Calculated properties

When WSSe in No. 8 is calculated with PBE+D3(BJ), the unit cell volume (Z = 8) is 447.7 Å³ and the volume per atom is 18.66 Å³.